When Mg3STe2 (P-3m1) (+2% (10-10) biaxial strain) is calculated with GGA-PBEsol, the minimum optical phonon frequency ω_min at the Γ point (imaginary modes negative) is 60.06 1/cm.
When CdSc2ZrO (P4/mmm) is calculated with HSE06 hybrid DFT, the minimum optical phonon frequency ω_min at the Γ point (imaginary modes negative) is 132.5 1/cm.
We ran HSE06 hybrid DFT on CoPd3Si8 (Cmmm) and found that its minimum optical phonon frequency ω_min at the Γ point (imaginary modes negative) is 33.09 1/cm.
We ran SevenNet-l3i5 (machine-learned potential) on MgHg6Se5Te2 (R3m) and found that its minimum optical phonon frequency ω_min at the Γ point (imaginary modes negative) is 13.74 1/cm.
We ran DFT-LDA on Y2AsN (P4/mmm) (external pressure of 10 GPa) and found that its minimum optical phonon frequency ω_min at the Γ point (imaginary modes negative) is -127.5 1/cm.
We ran GGA-PBEsol on Pb2GeSn (P3m1) (-0.8% biaxial strain in the (0001) plane) and found that its minimum optical phonon frequency ω_min at the Γ point (imaginary modes negative) is 17.92 1/cm.
We ran r2SCAN meta-GGA on Ce2O2Se (P-3m1) (lattice fixed to that of Yb2O2Se) and found that its minimum optical phonon frequency ω_min at the Γ point (imaginary modes negative) is 122.2 1/cm.
We ran r²SCAN+D3(BJ)-ATM on HgHfCl6 (R-3) (under uniaxial strain of +4.5% in the [0001] direction) and found that its minimum optical phonon frequency ω_min at the Γ point (imaginary modes negative) is 45.58 1/cm, its average electronic part of the relative permittivity is 4.128, its direction-averaged n(0) is 2.032 and its Δn (ne − no) is 0.083.
We ran GGA-PBEsol on ordered Cd0.75Zn0.25Se (Amm2) (+1.2% [010]/[100] shear strain) and found that its minimum optical phonon frequency ω_min at the Γ point (imaginary modes negative) is 32.80 1/cm.
When Cd2Be5Te7 (R3m) is calculated with MACE-MPA-0 (machine-learned potential), the minimum optical phonon frequency ω_min at the Γ point (imaginary modes negative) is 21.05 1/cm.
When Nb5Mo3 (P4/mmm) (+2% (100) biaxial strain) is calculated with SevenNet-l3i5 (machine-learned potential), the minimum optical phonon frequency ω_min at the Γ point (imaginary modes negative) is 44.51 1/cm.
We ran HSE12s on CuIn3As2S2 (P-4m2) and found that its minimum optical phonon frequency ω_min at the Γ point (imaginary modes negative) is 49.93 1/cm.
When ordered CsMgP0.5Sb0.5 (P4mm) is calculated with GGA-PBEsol, the minimum optical phonon frequency ω_min at the Γ point (imaginary modes negative) is 52.96 1/cm.
When CdHg2In3Sb3Te3 (Cm) is calculated with r2SCAN meta-GGA, the minimum optical phonon frequency ω_min at the Γ point (imaginary modes negative) is 23.18 1/cm.
When Y2O3 (P63/mmc) is calculated with MACE-MPA-0 (machine-learned potential), the minimum optical phonon frequency ω_min at the Γ point (imaginary modes negative) is -53.15 1/cm.
We ran GGA-PBEsol on CuYSe2 (P3m1) and found that its minimum optical phonon frequency ω_min at the Γ point (imaginary modes negative) is 40.08 1/cm.
We ran r2SCAN meta-GGA on Al3Ga2PAs4 (Imm2) (at 1 GPa) and found that its minimum optical phonon frequency ω_min at the Γ point (imaginary modes negative) is 70.88 1/cm.
When Sc4NiIr3 (I4/mmm) is calculated with GGA-PBEsol, the minimum optical phonon frequency ω_min at the Γ point (imaginary modes negative) is 107.2 1/cm, the ρph(300 K) in the ab plane is 13.82 micro-ohm cm, the 300 K lattice-scattering resistivity along c is 5.042 micro-ohm cm, the electron-phonon coupling parameter is 0.133 and the electron mean free path at 300 K is 18.10 nm.
We ran HSE06 hybrid DFT on Ir3In (Pm-3m) and found that its minimum optical phonon frequency ω_min at the Γ point (imaginary modes negative) is 101.3 1/cm.
We ran GGA-PBEsol on LiCuInAlTe4 (I-4) (+3% uniaxial strain along [110], other dimensions held) and found that its minimum optical phonon frequency ω_min at the Γ point (imaginary modes negative) is 48.79 1/cm.
We ran GGA-PBEsol on tetragonal LaVO4 (I41/amd) (at 1.5 GPa) and found that its minimum optical phonon frequency ω_min at the Γ point (imaginary modes negative) is 69.70 1/cm, its average electronic part of the relative permittivity is 4.281, its direction-averaged n(0) is 2.069 and its Δn (ne − no) is 0.226.
We ran r2SCAN meta-GGA on Y2ScAg3O6 (C2/m) and found that its minimum optical phonon frequency ω_min at the Γ point (imaginary modes negative) is 40.02 1/cm, its average electronic part of the relative permittivity is 4.859 and its direction-averaged n(0) is 2.204.
When lautite (CuAsS) is calculated with r2SCAN meta-GGA, the minimum optical phonon frequency ω_min at the Γ point (imaginary modes negative) is 44.61 1/cm, the directionally averaged lattice thermal conductivity κL at 300 K is 8.556 W/mK and the average lattice thermal conductivity of the isotopically pure crystal at 300 K is 8.597 W/mK.
We ran r2SCAN meta-GGA on MgGaScSe2Te2 (C2) (lattice fixed to that of MgGaAlSe2Te2) and found that its minimum optical phonon frequency ω_min at the Γ point (imaginary modes negative) is 54.10 1/cm, its average electronic part of the relative permittivity is 6.806 and its direction-averaged n(0) is 2.609.
When Cu6SnWSe4S4 (Imm2) is calculated with PET-MAD-S 1.6 (machine-learned potential), the minimum optical phonon frequency ω_min at the Γ point (imaginary modes negative) is 51.82 1/cm.
We ran HSE06 hybrid DFT on PdAuIn2 (P-3m1) (-3% (0001) biaxial strain) and found that its minimum optical phonon frequency ω_min at the Γ point (imaginary modes negative) is 91.38 1/cm.
We ran r2SCAN meta-GGA on chalcopyrite MgSiAs2 (I-42d) (-2% biaxial strain in the (110) plane) and found that its minimum optical phonon frequency ω_min at the Γ point (imaginary modes negative) is 81.72 1/cm, its directionally averaged lattice thermal conductivity κL at 300 K is 18.85 W/mK, its in-plane (⊥ c) lattice thermal conductivity at 300 K is 19.11 W/mK, its lattice thermal conductivity parallel to c (300 K) is 18.33 W/mK and its average lattice thermal conductivity of the isotopically pure crystal at 300 K is 19.08 W/mK.
When TiCuZn (P4mm) is calculated with GGA-PBEsol, the minimum optical phonon frequency ω_min at the Γ point (imaginary modes negative) is 94.54 1/cm, the ρph(300 K) in the ab plane is 21.15 micro-ohm cm, the 300 K lattice-scattering resistivity along c is 34.50 micro-ohm cm, the electron-phonon coupling parameter is 0.614 and the electron mean free path at 300 K is 3.664 nm.
We ran GGA-PBEsol on MgAlIn2 (I-4m2) (+3% equibiaxial strain in (001), other strain components zero) and found that its minimum optical phonon frequency ω_min at the Γ point (imaginary modes negative) is 76.36 1/cm.
We ran HSE06 hybrid DFT on RuRh4Ga5 (P4/mmm) and found that its minimum optical phonon frequency ω_min at the Γ point (imaginary modes negative) is 58.24 1/cm.
When NaPt2Te3 (R-3m) is calculated with HSE06 hybrid DFT, the minimum optical phonon frequency ω_min at the Γ point (imaginary modes negative) is 52.84 1/cm.
We ran PET-OMAD-S (machine-learned potential) on WNb4 (C2/m) and found that its minimum optical phonon frequency ω_min at the Γ point (imaginary modes negative) is 94.25 1/cm.